Computed values

Crystal & Symmetry & Method & Result \\
\hline
C7H13ClN2O & P-1 & r2SCAN+rVV10 shifted to the HSE06 gap & refractive index at 589 nm (at 26° from b) 1.59; refractive index at 589 nm (at 39° from c) 1.63; refractive index at 589 nm (at 34° from a) 1.98 \\
NaCd2ScF8 & Cmmm & r2SCAN shifted to the HSE06 gap & refractive index at 589 nm (along a) 1.47; refractive index at 589 nm (along b) 1.48; refractive index at 589 nm (along c) 1.51 \\
Ba2Eu2ZnPtO8 & Pnma & r2SCAN shifted to the HSE06 gap & refractive index at 589 nm (along a) 2.22; refractive index at 589 nm (along b) 2.28; refractive index at 589 nm (along c) 2.27 \\
F$_{13}$K$_{2}$ & P$\bar{1}$ & r2SCAN shifted to the HSE06 gap & refractive index at 589 nm (nearly perpendicular to the ab plane) 1.36; refractive index at 589 nm (at 44° from a) 1.44; refractive index at 589 nm (at 39° from b) 1.89 \\
NpO$_{4}$Sc & Cmmm & r2SCAN shifted to the HSE06 gap & refractive index at 589 nm (along a) 2.23; refractive index at 589 nm (along b) 2.02; refractive index at 589 nm (along c) 2.47 \\
CdCoF$_{6}$ & R$\bar{3}$ & r2SCAN+U shifted to the HSE06 gap & refractive index at 589 nm (across c) 1.80; refractive index at 589 nm (along c) 1.82 \\
Cs2TlYBr6 & P21/c & r2SCAN+rVV10 shifted to the HSE06 gap & refractive index at 589 nm (at 11° from a) 1.86; refractive index at 589 nm (at 44° from c) 1.87; refractive index at 589 nm (along b) 1.88 \\
BaPaRb$_{2}$Se$_{4}$ & P2/m & r2SCAN+rVV10 shifted to the HSE06 gap & refractive index at 589 nm (at 34° from c) 2.09; refractive index at 589 nm (along b) 2.20; refractive index at 589 nm (at 16° from a) 2.24 \\